First-principles data

## Sr2TaN3 (C2/c), N vacancy, site 8f at 0.17 0.34 0.37
r2SCAN with HSE06 band edges results
remark: further charges may be stable
ε(2+/+) − E_v: 1.05 eV
E_c − ε(2+/+): 2.46 eV
ε(+/0) − E_v: 2.60 eV
E_c − ε(+/0): 0.92 eV
ε(0/-) − E_v: 3.17 eV
E_c − ε(0/-): 0.35 eV